We ran HSE06 + spin-orbit coupling on hole carriers in AsRhSb (space group P2$_{1}$/c, monoclinic) and found that its peak τ-scaled power factor σS²/τ at 300 K under the constraint abs(S) ≥ 100 μV K⁻¹ is 27 ×10¹⁰ W/(m K² s). When electrons in the conduction band of B2 rubidium bromide is calculated with HSE06 + spin-orbit coupling, the largest ratio of power factor to scattering time at 300 K is 2.3 ×10¹⁰ W/(m K² s), the largest ratio of power factor to scattering time at 600 K is 6.5 ×10¹⁰ W/(m K² s) and the largest ratio of power factor to scattering time at 900 K is 12 ×10¹⁰ W/(m K² s). We ran HSE06 + spin-orbit coupling on hole carriers in ordered YAgTe$_{1.5}$Se$_{0.5}$ (space group Cm, monoclinic) and found that its peak τ-scaled power factor σS²/τ at 300 K under the constraint abs(S) ≥ 100 μV K⁻¹ is 2.3 ×10¹⁰ W/(m K² s), its peak τ-scaled power factor σS²/τ at 600 K under the constraint abs(S) ≥ 100 μV K⁻¹ is 7.3 ×10¹⁰ W/(m K² s) and its peak τ-scaled power factor σS²/τ at 900 K under the constraint abs(S) ≥ 100 μV K⁻¹ is 28 ×10¹⁰ W/(m K² s). When electrons in HfTiO4 (space group P1) is calculated with r²SCAN + spin-orbit coupling (remark: The electrons are so heavy that they may hop rather than move in bands, which the calculation assumes), the largest ratio of power factor to scattering time at 300 K is 6.2 ×10¹⁰ W/(m K² s), the largest ratio of power factor to scattering time at 600 K is 8.0 ×10¹⁰ W/(m K² s) and the largest ratio of power factor to scattering time at 900 K is 8.9 ×10¹⁰ W/(m K² s). When electrons in the conduction band of O$_{8}$PVY$_{2}$ (space group I$\bar{4}$m2, tetragonal) is calculated with r²SCAN + spin-orbit coupling, the largest ratio of power factor to scattering time at 300 K is 5.2 ×10¹⁰ W/(m K² s), the largest ratio of power factor to scattering time at 600 K is 11 ×10¹⁰ W/(m K² s) and the largest ratio of power factor to scattering time at 900 K is 14 ×10¹⁰ W/(m K² s). When electrons in the conduction band of ordered GeSe$_{0.2}$S$_{0.8}$ (space group C2/m, monoclinic) is calculated with HSE06 + spin-orbit coupling, the largest ratio of power factor to scattering time at 300 K is 11 ×10¹⁰ W/(m K² s), the largest ratio of power factor to scattering time at 600 K is 38 ×10¹⁰ W/(m K² s) and the largest ratio of power factor to scattering time at 900 K is 74 ×10¹⁰ W/(m K² s). When electrons in the conduction band of perovskite mercury titanate (space group R$\bar{3}$c, rhombohedral) is calculated with r²SCAN + spin-orbit coupling, the largest ratio of power factor to scattering time at 300 K is 5.9 ×10¹⁰ W/(m K² s), the largest ratio of power factor to scattering time at 600 K is 22 ×10¹⁰ W/(m K² s) and the largest ratio of power factor to scattering time at 900 K is 45 ×10¹⁰ W/(m K² s). We ran r²SCAN + spin-orbit coupling on hole carriers in SiTe$_{4}$Zn$_{2}$ (space group I$\bar{4}$2m, tetragonal) and found that its largest ratio of power factor to scattering time at 300 K is 9.2 ×10¹⁰ W/(m K² s), its largest ratio of power factor to scattering time at 600 K is 27 ×10¹⁰ W/(m K² s) and its largest ratio of power factor to scattering time at 900 K is 45 ×10¹⁰ W/(m K² s).